When Ag3InGa9 [C2/m] is calculated with DFT-r2SCAN, the real relative permittivity (n² − k²) at 633 nm is -39 and the imaginary part of the dielectric constant at a wavelength of 633 nm is 26. We ran DFT-r2SCAN on Cu1 Ir1 Rh14 [Amm2, orthorhombic] and found that its electric field gradient V_zz at Cu is -1.01 ×10²¹ V/m², its EFG asymmetry parameter η at the Cu site is 0.03, its size of the Cu NMR quadrupolar coupling C_Q is 5.35 MHz and its highest Cu NQR frequency is 2.67 MHz. When Mo1 Ru4 Ti3 [P4/mmm, tetragonal] is calculated with PET-OMat-S (machine-learned potential), the frequency of the lowest Γ-point optical mode (negative values denote imaginary frequencies) is 84.54 cm^-1. When In2 S3 [C2/m, monoclinic] is calculated with r2SCAN+rVV10, the hole DOS effective mass is 3.2 m0, the effective density of states in the valence band at 300 K is 1.5e+20 cm⁻³ and the energy spacing of the two uppermost valence bands is 0.51 eV. When K1 Mn1 O8 S2 [P-1, triclinic] is calculated with r2SCAN+U shifted to the HSE06 gap, the absorption threshold for vertical transitions at α = 1 μm⁻¹ is 3.01 eV, the calculated offset of the absorption onset above the band gap is 0.19 eV, the absorption threshold for vertical transitions at α = 10 μm⁻¹ is 3.92 eV, the direct contribution to the absorption coefficient at 589 nm is 0.00 per μm and the ideal solar cell efficiency η (thickness L = 0.5 μm, direct absorption) is 4.1 %. We ran Boltzmann transport at a constant relaxation time (r2SCAN's bands fitted to HSE06's, with spin-orbit coupling) on chalcopyrite CuAlTe2 (temperature: 600, bands: hse06, doping: 19) and found that its thermoelectric power from the band structure alone for 10¹⁹ holes/cm³ at 600 K is 361 μV K⁻¹, its m*_cond (10¹⁹ holes/cm³, 600 K) is 0.54 m0, its N_v*K* (p-type, 10¹⁹ cm⁻³, 600 K) is 1.9, its (S²σ)_max for hole doping (CRTA, τ = 10 fs, T = 600 K) is 18.8 μW/(cm K²), its (S²σ)_max for hole doping along the highest-PF axis (CRTA, τ = 10 fs, T = 600 K) is 19.1 μW/(cm K²) and its peak σS² along the most favourable axis relative to σS² along the least favourable axis at equal p-type doping (600 K) is 1.0. We ran r2SCAN+SOC on conduction electrons in ottemannite Sn2S3 [Pnma, orthorhombic] (remark: The undoped crystal's own electrons and holes change the coefficient by 10 μV/K or more up to 10¹⁹ per cm³ at 900 K, and the second set's often at heavier doping and lower temperature too. Those values hang on the gap, and on giving electrons and holes the same relaxation time. r2SCAN usually makes a gap too narrow. HSE06 gives these bands a gap of 1.23 eV) and found that its thermoelectric power (TEP) at 600 K with doping of 1e+18 per cubic centimetre is -676 μV K⁻¹, its thermoelectric power (TEP) at 600 K with doping of 1e+19 per cubic centimetre is -482 μV K⁻¹, its thermoelectric power (TEP) at 600 K with doping of 1e+20 per cubic centimetre is -285 μV K⁻¹ and its thermoelectric power (TEP) at 600 K with doping of 1e+21 per cubic centimetre is -94 μV K⁻¹. When Ba1 Pb2 S4 Sr1 [P2/m, monoclinic] is calculated with DFT-r2SCAN, the atomic volume is 28.6 Å³ per atom. When Ca2PdPt3Si4 [P-4m2] is calculated with DFT-r2SCAN, the stiffness matrix element C11 is 198 GPa, the stiffness matrix element C12 is 75.7 GPa, the stiffness matrix element C13 is 119 GPa, the stiffness matrix element C33 is 206 GPa, the stiffness matrix element C44 is 58.5 GPa and the stiffness matrix element C66 is 19.5 GPa. When Ca2 Cu4 Ga2 La1 [C2/m, monoclinic] is calculated with DFT-r2SCAN (remark: metallic, and in good metals electrons carry most of the heat), the bulk/shear modulus ratio is 2.29, the P-wave velocity V_P is 4.30 km/s, the speed of sound (transverse waves) is 2.26 km/s, the average sound velocity is 2.53 km/s, the Debye temperature θ_D is 277 K and the minimum lattice contribution to the thermal conductivity is 0.66 W/m-K. We ran DFT-r2SCAN on O3 Rb1 Ti1 Tl1 [Cmcm, orthorhombic] and found that its atomic volume is 19.2 Å³ per atom. When SrSiO3 [Pm-3m] (-1% biaxial strain in the (001) plane) is calculated with DFT-HSE06, the mass per unit volume is 5.636 g/cm^3, the mean NN distance is 1.965 Å, the shortest Si–neighbor distance in the first coordination shell is 1.808 Å, the distance from silicon to the furthest atom in its first coordination sphere is 1.844 Å and the perpendicular strain ε_⊥ along the (001) normal is 0.972 %. In the lab, unstrained SrSiO3 (monoclinic, C2/c) shows a density of 3.65 g/cm³. When SrFePtO6 [P312] is calculated with DFT-r2SCAN, the distance to the convex hull is 51 meV atom⁻¹, the cohesive energy (E_coh) is 4.68 eV atom⁻¹, the mass per unit volume is 6.05 g/cm^3 and the energy of formation including the spin-orbit interaction is -1.455 eV atom⁻¹. When holes in MgCdTe2 [P3m1] is calculated with HSE06+SOC, the maximum power factor per unit relaxation time (PF/τ) at 300 K is 7.8 ×10¹⁰ W/(m K² s), the maximum power factor per unit relaxation time (PF/τ) at 600 K is 20 ×10¹⁰ W/(m K² s) and the maximum power factor per unit relaxation time (PF/τ) at 900 K is 34 ×10¹⁰ W/(m K² s). We ran DFT-r2SCAN on Ir3 Sn7 [Im-3m, cubic] and found that its vibrational free energy at 50 K is 23 meV atom⁻¹, its vibrational free energy at 100 K is 18 meV atom⁻¹, its vibrational free energy at 200 K is -5 meV atom⁻¹, its vibrational free energy at 298 K is -40 meV atom⁻¹, its vibrational free energy at 600 K is -190 meV atom⁻¹ and its vibrational free energy at 1000 K is -450 meV atom⁻¹. We ran DFT-r2SCAN on Au2 Cu4 Zn1 [I4/mmm, tetragonal] and found that its average Bader volume per Cu atom is 12.6 Å³, its average Bader volume per Au atom is 20.4 Å³ and its average Bader volume per Zn atom is 11.0 Å³.